With r2SCAN meta-GGA, we obtain for Cd3MnTe4 (I-42m) (temperature: 300) a share of the heat-carrying phonons' scattering that is by four-phonon collisions at 300 K by the Boltzmann equation in r2SCAN of 27.3 %, a free path beyond which half of the heat is carried at 300 K by the Boltzmann equation in r2SCAN of 219.0 nm and a rise in the lattice thermal conductivity in r2SCAN at 300 K with one isotope of each element of 1.06 %. With r2SCAN+rVV10, we obtain for the yttrium gold oxide Y₃AuO (No. 62) (temperature: 300) a share of the heat-carrying phonons' scattering that is by four-phonon collisions at 300 K by the Boltzmann equation in r2SCAN of 5.2 % and a free path beyond which half of the heat is carried at 300 K by the Boltzmann equation in r2SCAN of 39.2 nm.